BiO2 (C2/c) | r2SCAN | unit-cell volume (24 atoms) 343.0 Å³
hexagonal Hf4SiB7 (P-6m2) | r2SCAN | unit cell volume 127.0 Å³ | number of formula units Z 1
trigonal Sn2GeSi5 (P3m1) | LDA | cell volume V 187.6 Å³ | number of formula units Z 1
monoclinic Pb2Si3 (C2/m) | r2SCAN+rVV10 | conventional cell volume 534.1 Å³ | number of atoms in the cell 20 | volume per atom 26.70 Å³